Formula	Symmetry	System	Theory	Remark	Result
Hf3TiN4	R-3m	(0001) surface, ending in half a plane of Ti over N	DFT-r2SCAN	-	isotropic surface stress f (tensile positive) -2.0 N/m
Ga₂AlP₂N	Cm, No. 8	-	DFT-PBEsol	without LO-TO splitting	highest-frequency Γ mode without LO–TO splitting 661 cm⁻¹